Computed values

| formula | space group | functional | remark | logarithmic volume derivative of the magnetic moment | bulk modulus −V(∂P/∂V) [GPa] |
|---|---|---|---|---|---|
| Ba5In6 | P-6m2 | r2SCAN | - | 2.22 | 26.8 |
| Ti3Co4Al | P4/mmm | r2SCAN | - | 1.99 | 168 |
| Ta2Ni3Al | P6_3/mmc | r2SCAN | - | 2.70 | 213 |
| CoV2S4 | C2/m | r2SCAN | - | 0.81 | 79.6 |
| FeNi6Rh | P-6m2 | r2SCAN | - | 0.77 | 213 |
| Ti2TeS2 | P2_1/m | r2SCAN | - | 1.15 | 46.1 |
| Co5GaAl4 | P4/mmm | r2SCAN | - | 4.63 | 174 |
| Sm2Fe3Si5 | P4/mnc | r2SCAN | 4f moments left out | 6.11 | 122 |
| ScCrC2 | P63/mmc | r2SCAN | - | 3.46 | 189 |
| HfZrAg4 | P4/mmm | r2SCAN | - | 0.88 | 124 |
| Ti3FePd12 | P4/mmm | r2SCAN | - | 0.14 | 193 |
| YZrFe2Ge2C | Cm | r2SCAN | - | 1.01 | 129 |
| GdV2Al20 | Fd-3m | r2SCAN | - | 0.03 | 100 |
| ScHfMn4 | F-43m | r2SCAN | - | 1.36 | 81.4 |
| Fe2AlSi | P4/mmm | r2SCAN | - | 1.46 | 231 |
| FeAlSi | I4mm | r2SCAN | - | 1.85 | 163 |